DFT results

[DFT-r2SCAN] Ba2AgO3 (Immm, No. 71): elastic constant (C44) = 49.4 GPa, elastic constant (C55) = 26.6 GPa, elastic constant (C66) = 31.0 GPa